Simulation summary

Li3GaP2 (space group Ibam) by r2SCAN → electron effective mass for density of states calculations 0.37 m0, effective density of states in the conduction band at 300 K 5.7e+18 cm⁻³, energy difference between the first and second conduction bands 1.32 eV, effective hole mass 0.56 m0, hole DOS mass m<sub>dh</sub> 1.6 m0, valence-band effective DOS at 300 K 5e+19 cm⁻³
ZnAu2F12 (space group C2/c) by r2SCAN → electron effective mass for density of states calculations 9.0 m0, effective density of states in the conduction band at 300 K 6.8e+20 cm⁻³, energy difference between the first and second conduction bands 0.01 eV, effective hole mass 9.2 m0, hole DOS mass m<sub>dh</sub> 16 m0, valence-band effective DOS at 300 K 1.6e+21 cm⁻³
CsFe2PuCl8 (space group C2) by r2SCAN+U+rVV10 → electron effective mass for density of states calculations 13 m0, effective density of states in the conduction band at 300 K 1.2e+21 cm⁻³, energy separation to the next conduction band of the same spin 0.01 eV, separation between the spin-up and spin-down conduction band minima 1.66 eV, hole DOS mass m<sub>dh</sub> 22 m0, valence-band effective DOS at 300 K 2.5e+21 cm⁻³
Ba<sub>3</sub>Si<sub>6</sub>O<sub>9</sub>N<sub>4</sub> (space group No. 143) by r2SCAN → electron effective mass for density of states calculations 0.45 m0, effective density of states in the conduction band at 300 K 7.5e+18 cm⁻³, energy difference between the first and second conduction bands 0.93 eV, effective hole mass 6.5 m0, hole DOS mass m<sub>dh</sub> 11 m0, valence-band effective DOS at 300 K 8.8e+20 cm⁻³
Rb<sub>2</sub>Na<sub>3</sub>ReO<sub>6</sub> (space group No. 12) by r2SCAN → electron effective mass for density of states calculations 3.5 m0, effective density of states in the conduction band at 300 K 1.7e+20 cm⁻³, energy difference between the first and second conduction bands 0.29 eV, effective hole mass 9.7 m0, hole DOS mass m<sub>dh</sub> 16 m0, valence-band effective DOS at 300 K 1.6e+21 cm⁻³
NaLiMnO<sub>3</sub> (space group No. 12) by r2SCAN+U → electron effective mass for density of states calculations 1.9 m0, effective density of states in the conduction band at 300 K 6.5e+19 cm⁻³, energy separation to the next conduction band of the same spin 0.24 eV, separation between the spin-up and spin-down conduction band minima 0.85 eV, effective hole mass 5.7 m0, hole DOS mass m<sub>dh</sub> 5.7 m0
GdCuOS (space group No. 129) by r2SCAN → electron effective mass for density of states calculations 0.39 m0, effective density of states in the conduction band at 300 K 6.2e+18 cm⁻³, energy separation to the next conduction band of the same spin 0.19 eV, effective hole mass 1.2 m0, hole DOS mass m<sub>dh</sub> 2.7 m0, valence-band effective DOS at 300 K 1.1e+20 cm⁻³
Cs2CeBr4Cl2 (space group C2/m) by r2SCAN+rVV10 → electron effective mass for density of states calculations 37 m0, effective density of states in the conduction band at 300 K 5.6e+21 cm⁻³, energy difference between the first and second conduction bands 0.16 eV, effective hole mass 2.9 m0, hole DOS mass m<sub>dh</sub> 5.4 m0, valence-band effective DOS at 300 K 3.2e+20 cm⁻³
InSbTe<sub>3</sub> (space group No. 160) by r2SCAN+rVV10 → electron effective mass for density of states calculations 0.79 m0, effective density of states in the conduction band at 300 K 1.8e+19 cm⁻³, energy difference between the first and second conduction bands 1.75 eV, effective hole mass 0.39 m0, hole DOS mass m<sub>dh</sub> 1.3 m0, valence-band effective DOS at 300 K 3.6e+19 cm⁻³
CaSnSi4O10 (space group P4/ncc, #130) by r2SCAN → electron effective mass for density of states calculations 0.86 m0, effective density of states in the conduction band at 300 K 2e+19 cm⁻³, energy difference between the first and second conduction bands 0.21 eV, effective hole mass 18 m0, hole DOS mass m<sub>dh</sub> 19 m0, valence-band effective DOS at 300 K 2.1e+21 cm⁻³
CsRbCdGe (space group No. 38) by r2SCAN → electron effective mass for density of states calculations 0.36 m0, effective density of states in the conduction band at 300 K 5.4e+18 cm⁻³, energy difference between the first and second conduction bands 0.44 eV, effective hole mass 1.5 m0, hole DOS mass m<sub>dh</sub> 1.7 m0, valence-band effective DOS at 300 K 5.5e+19 cm⁻³
CsTl(SH)<sub>2</sub> (space group No. 87) by r2SCAN+rVV10 → electron effective mass for density of states calculations 0.33 m0, effective density of states in the conduction band at 300 K 4.7e+18 cm⁻³, energy difference between the first and second conduction bands 1.18 eV, effective hole mass 1.3 m0, hole DOS mass m<sub>dh</sub> 1.4 m0, valence-band effective DOS at 300 K 4.3e+19 cm⁻³